crystal; symmetry; system; theory; remark; result
KRbCaZn2Se4; Cm; -; SevenNet-l3i5+D3(BJ) (machine-learned potential); -; lowest Γ-point phonon frequency excluding acoustic modes (imaginary reported as negative) 57.09 1/cm
BaNiIrP2; I-4m2; -; r2SCAN meta-GGA; -; "V_zz(Ba) -8.75 ×10²¹ V/m²; η_Q(Ba) 0.00; magnitude of e²qQ/h at the Ba site 50.0 MHz; frequency of the uppermost Ba NQR line 25.0 MHz; V_zz(Ni) 3.26 ×10²¹ V/m²; η_Q(Ni) 0.00"
Ho2NiAl8 (001) surface; P4/mmm; ISPIN = 1; r2SCAN meta-GGA; -; surface energy per unit area 1.27 J/m²
AgCuSO4; I-4; -; r2SCAN meta-GGA; -; E_f -0.94 eV atom⁻¹
Mg2Rh2PdZn5; P4/mbm; -; r2SCAN meta-GGA; -; resistivity × MFP, worst axis 19.3 ×10⁻¹⁶ Ω m²
MgPdTe; F-43m; -; r2SCAN meta-GGA; -; "average Bader volume of Mg 6.5 Å3; average Bader volume of Pd 24.6 Å3; average Bader volume of Te 33.3 Å3"
La3ZnAlS7; P63; Zn vacancy, in the growth that favours it most; r2SCAN with HSE06 band edges; -; E_form (E_F at midgap) -0.16 eV
LaAg2Au4; I4/mmm; -; r2SCAN meta-GGA; -; "shortest Ag–Ag bond length 2.70 Å; shortest Au–Au bond length 2.83 Å; shortest La–Au bond length 3.11 Å"
MnIr3; Pmmm; -; r2SCAN meta-GGA; -; "V_zz(Mn) 2.30 ×10²¹ V/m²; magnitude of e²qQ/h at the Mn site 18.4 MHz; frequency of the uppermost Mn NQR line 5.45 MHz"
zinc-blende BP; F-43m; B on P's site, in the growth that favours it most; r2SCAN with HSE06 band edges; further charges may be stable; "ΔE_f(q = -1) with the Fermi energy at the VBM 3.64 eV; ΔE_f(q = -2) with the Fermi energy at the VBM 4.88 eV"
γ-Mg2GeO4; -; N_O; r2SCAN with HSE06 band edges; -; "E_ZPL (hole capture, initial charge -1) 3.14 eV; Franck–Condon shift for hole capture at charge -1 1.11 eV; mean phonon energy of the q → q + 1 hole-capture transition with q = -1 66 meV; Huang–Rhys factor S (lower bound, hole capture, q = -1) 16.8; ΔE_b (classical, nonradiative hole capture, q = -1) 0.92 eV; luminescence band maximum for radiative capture of a hole by the defect with charge -1 2.03 eV"
Nd2AlGe6 (11-1) surface; C2/m; top layer half a plane of Ge, then Al and, on the other side, top layer half a plane of Ge, then 3 Ge; r2SCAN meta-GGA; -; "average surface formation energy 0.93 J/m²; tensile surface stress averaged over both faces and all in-plane directions 1.0 N/m"